HSE06 gives orthorhombic Al<sub>5</sub>WTi<sub>2</sub> (space group Pmmm, No. 47) a V/N of 15.5 Å³/atom. r²SCAN gives cubic SnMg<sub>3</sub>N (space group Pm-3m, No. 221) a V/N of 16.6 Å³/atom. r²SCAN+rVV10 gives LiTlSrCl4 (space group P21/m) a V/N of 26.4 Å³/atom. MACE-MPA-0 (machine-learned potential) gives tetragonal CuPtW (space group P4/nmm, No. 129) (biaxial ε<sub>∥</sub> = +2%, (110) plane) a V/N of 15.0 Å³/atom.